Al [Fm-3m]
functional: BEEF-vdW
elastic constant C33: 123 GPa
elastic constant C44: 37.1 GPa
elastic constant C66: 37.1 GPa
lab value: C44 28.5 GPa (cubic, single crystal, 298 K)

Cs2NaSbF6 [R-3m]
functional: r2SCAN meta-GGA
hole mass (in the ab plane): 12 m_e
hole mass (along c): 15 m_e